Computed values

| Formula | Space group | Functional | B$_0$ [GPa] |
|---|---|---|---|
| YZrCo$_4$ | F$\bar{4}$3m, No. 216 | DFT (PBEsol) | 177 |
| YMg4Cu | Cmmm | r2SCAN meta-GGA | 50 |